{"compound": "CdZnPdF6", "space_group": "P-31c", "method": "r2SCAN shifted to the HSE06 gap", "direct absorption edge (α = 1 μm⁻¹) [eV]": 4.20, "calculated absorption onset relative to the band gap [eV]": 0.04, "direct absorption edge (α = 10 μm⁻¹) [eV]": 5.92, "direct absorption coefficient at 589 nm [per μm]": 0.00, "ideal solar conversion efficiency of a 0.5 micron thick PV cell without phonon-assisted absorption [%]": 0.0}
{"compound": "Ru₇Yb₄Sb₆", "space_group": "Im3̄m", "method": "r²SCAN", "calculated bandgap energy [eV]": 0.00}
{"compound": "ZnNi₄Y₂Ge₃", "space_group": "P4̄m2", "method": "r²SCAN", "mean atomic volume [Å³/atom]": 15.7}
{"compound": "HfWMn2", "space_group": "P4/mmm", "method": "r²SCAN", "unscreened Drude ħω_p [eV]": 4.27, "minimum unscreened plasma energy over polarizations [eV]": 4.20, "lowest plasmon frequency [eV]": 21.21, "solar absorptance αs (opaque) [%]": 43, "daylight transmission at 10 nm thickness [%]": 11, "width of the hyperbolic frequency range [eV]": 0.00}